| Compound | Space group | Case | Functional | Result |
|---|---|---|---|---|
| CaN₂H₂₀B₄ | No. 41 | - | r2SCAN+rVV10 | electron mass parallel to the a-axis 0.77 m₀; electron effective mass along the c axis 0.97 m₀; b-axis electron effective mass 29 m₀ |
| GaPdY₂ | No. 123 | (110) surface plane, 7.4 Å thick film | HISS | computed band-gap energy 0.00 eV |
| Ag₂BaSiSe₂S₂ | No. 42 | - | r2SCAN+rVV10 | average Bader volume of Ag 22.2 Å3; average Bader volume of Ba 26.4 Å3; average Bader volume of Si 6.7 Å3; average Bader volume of Se 30.1 Å3; average Bader volume of S 27.7 Å3 |
| PtAgO₂ | No. 12 | - | r2SCAN shifted to the HSE06 gap | n (E ∥ b, λ = 589 nm) 3.49; refractive index approximately perpendicular to (001) at a wavelength of 589 nm 3.49; index of refraction at 9° to the a-axis for a wavelength of 589 nm 4.90 |
| MnMg₃₀CuO₃₂ | No. 123 | - | r2SCAN+U | electron effective mass m* 13.00 m₀ |
| Co₂Mo₂Zr₃Si₂ | No. 11 | - | DFT-r2SCAN | average volume per atom 16.0 Å3/atom |
| CuSrS₂ | No. 129 | - | DFT-r2SCAN | N_4d(E_F) of Sr in states/(eV·Sr atom) 0.029; N_3d(E_F) of Cu in states/(eV·Cu atom) 0.40; N_3p(E_F) of S in states/(eV·S atom) 0.38 |
| Cu₄BaAs₂ | No. 166 | (10-14) surface plane, terminated by Cu over Cu and As | DFT-r2SCAN | work function φ 3.50 eV |